Sr2CaRhO6 (Fm-3m); r²SCAN + spin-orbit coupling; MCA constant 0.35 MJ/m³; MAE 0.30 meV per magnetic atom
AlGaNAs (Pmn21, no. 31); DFT (PBEsol); formation enthalpy -0.5 eV per atom
half-Heusler DyNiSb(100)/tetragonal BiOBr(001); r²SCAN+rVV10 with HSE06 band edges (remark: 4f levels left out); valence band offset of the film with respect to the substrate 3.13 eV; conduction band offset of the film with respect to the substrate 0.770 eV
ScAs3O9 (Cc, no. 9); r2SCAN meta-GGA; elastic constant C46 1.1 GPa
C9H10BrIO (P-1, no. 2); HSE06 hybrid DFT; theoretical direct gap E_g^dir 3.65 eV; theoretical fundamental gap including spin–orbit effects 3.61 eV; theoretical smallest same-k valence-to-conduction gap with SOC 3.65 eV
RuBiO4 (Pc, no. 7); r2SCAN meta-GGA; lattice vibrational free energy at 50 K 59 meV atom⁻¹; lattice vibrational free energy at 100 K 57 meV atom⁻¹; lattice vibrational free energy at 200 K 46 meV atom⁻¹; lattice vibrational free energy at 298 K 26 meV atom⁻¹; lattice vibrational free energy at 600 K -70 meV atom⁻¹; lattice vibrational free energy at 1000 K -254 meV atom⁻¹
Fe5W2SiB2 (P4/mbm, no. 127); r2SCAN meta-GGA; ⟨V_Bader⟩(W) 13.3 Å^3; ⟨V_Bader⟩(Fe) 10.0 Å^3; ⟨V_Bader⟩(Si) 10.9 Å^3; ⟨V_Bader⟩(B) 7.5 Å^3
AlZnTiHf (P4mm, no. 99); r2SCAN meta-GGA; 5d-projected local density of states at the Fermi level per eV per hafnium atom 0.93; 3d-projected local density of states at the Fermi level per eV per titanium atom 0.88; 3d-projected local density of states at the Fermi level per eV per zinc atom 0.016; 3p-projected local density of states at the Fermi level per eV per aluminum atom 0.15
Sr2SiTe2Se2 (P21/m, no. 11); r²SCAN+rVV10; formation enthalpy -1.4 eV per atom
orthorhombic GaLaO3 (Pnma, no. 62), electron carriers; HSE06 + spin-orbit coupling; S (900 K, doping 1e+18 cm⁻³) -535 μV/K; S (900 K, doping 1e+19 cm⁻³) -339 μV/K; S (900 K, doping 1e+20 cm⁻³) -158 μV/K
Mg2NiGe2 (C2/m); r2SCAN meta-GGA; ε″ (interband, 0.5 eV) 42; ε″ (interband, 0.75 eV) 25; ε″ (interband, 1 eV) 17; ε″ (interband, 1.25 eV) 16; ε″ (interband, 1.5 eV) 13; ε″ (interband, 2 eV) 19
Mg4P6N12Te (I-43m); r2SCAN meta-GGA; K/μ 2.05; longitudinal wave speed c_L 8.85 km/s; transverse speed of sound 4.81 km/s; average speed of sound 5.36 km/s; Debye temperature 680 K; glass limit of κ_lat 1.9 W/m·K
RbFeS2 (Immm), (001) surface, ending in Rb over S, from the bulk band edges; HSE06 hybrid DFT; CBM depth below vacuum 2.2 eV
AuPt2Ca3 (Cmmm, no. 65); r2SCAN meta-GGA; 3d-projected local density of states at the Fermi level per eV per calcium atom 0.23; 5d-projected local density of states at the Fermi level per eV per platinum atom 0.086; 5d-projected local density of states at the Fermi level per eV per gold atom 0.030
Sn2NbTi3 (Cmmm, no. 65); r2SCAN meta-GGA; net spin magnetisation including spin-orbit coupling 0.77 μB per formula unit
W2LaRbO8 (C2/m, no. 12), Nb_W defect, 4h position, fractional coordinates 0, 0.34, 0.5; r²SCAN with HSE06 band edges; spectral width of the emission at T = 300 K (e⁻ capture, initial q = 0) 0.67 eV
SnPd5Mg6 (Immm, no. 71); DFT (PBEsol) (remark: without LO-TO splitting); maximum zone-center phonon frequency (no LO-TO splitting) 303 1/cm
ErNiAs (F-43m); r2SCAN meta-GGA; B_0 112 GPa
α-Al2O3, (F_O + Ca_Al) complex; HSE06 hybrid DFT; transition level ε(+2/+1) measured from the VBM 0.28 eV; transition level ε(+2/+1) measured down from the CBM 7.82 eV; transition level ε(+1/0) measured from the VBM 0.68 eV; transition level ε(+1/0) measured down from the CBM 7.42 eV; transition level ε(0/−2) measured from the VBM 7.65 eV; transition level ε(0/−2) measured down from the CBM 0.45 eV
FeNaF3 (Cmcm, no. 63); r²SCAN+U; formation enthalpy -2.7 eV per atom
CuMnGaS3 (Cm); r2SCAN meta-GGA; formation enthalpy -0.8 eV per atom
Al3AuV12 (Pmmm, no. 47); r2SCAN meta-GGA; DOS at E_F 1.12 per eV per atom
Tl8Po3 (C2/m); r²SCAN+rVV10; theoretical fundamental gap including spin–orbit effects 0.00 eV
Bi2Se2S (Immm, no. 71), mobile holes (h⁺); r²SCAN + spin-orbit coupling (remark: The undoped crystal's own electrons and holes change the coefficient by 10 μV/K or more up to 10¹⁹ per cm³ at 300 K, up to 10²⁰ at 600 K and up to 10²⁰ at 900 K, and the second set's often at heavier doping and lower temperature too. Those values, of which some even have their sign reversed, hang on the gap, and on giving electrons and holes the same relaxation time. r2SCAN usually makes a gap too narrow. HSE06 gives these bands a gap of 0.10 eV); S (600 K, doping 1e+18 cm⁻³) -23 μV/K; S (600 K, doping 1e+19 cm⁻³) 65 μV/K; S (600 K, doping 1e+20 cm⁻³) 200 μV/K; S (600 K, doping 1e+21 cm⁻³) 93 μV/K
BaCaGeSe4 (P21/m); r²SCAN+rVV10 shifted to the HSE06 gap; theoretical energy difference ΔE (absorption onset minus band gap) 0.18 eV; photon energy hν at the 10 per micron onset of direct absorption 3.39 eV; 589 nm absorption coefficient due to k-conserving transitions 0.00 per μm; photovoltaic efficiency limit of a 0.5 μm film from direct optical transitions 9.1 %
Cu5AgNi2 (C2/m, no. 12), (010) biaxial strain, ε = +2%; PET-OMat-S (machine-learned potential); average volume per atom 13 Å³/atom
TaSbO4 (Pnna, no. 52); r²SCAN+rVV10; calculated density 7.53 g/cc; energy above the convex hull of competing phases -37 meV atom⁻¹; atomization energy per atom 6.22 eV per atom; vs experiment: TaSbO4 (stibiotantalite, Pna21): density 7.46 g/cm³
Sn2Au4Y (R-3m, no. 166); r2SCAN meta-GGA; shortest Au–Sn bond length 2.74 Å; shortest Y–Au bond length 3.06 Å
Bi2Pd5 (Cccm, no. 66); r2SCAN meta-GGA; principal component of the electric field gradient at the bismuth site -15.2 ×10²¹ V/m²; quadrupole asymmetry parameter for bismuth 0.02; absolute value of the nuclear quadrupole coupling constant of bismuth 155 MHz; highest NQR transition frequency for Bi 25.9 MHz
tetragonal LaOCl(001) deposited on tetragonal LaOBr(001); r²SCAN+rVV10; work per unit area to separate the interface into two free surfaces 0.615 J m-2; shortest interfacial contact distance 3.28 Å; interfacial dipole -0.0466 eV
Ga3Pd2RuSc3 (P-62m, no. 189); r2SCAN meta-GGA; CIELAB lightness L* 74; a* coordinate in CIELAB color space 1; colour coordinate b* -3; C* value in CIELAB color space 3
SrO2H2 (Pnma, no. 62); r²SCAN with HSE06 band edges (remark: only lower bounds); p-type doping limit above the VBM 1.66 eV; depth of the n-type pinning level below E_C 1.54 eV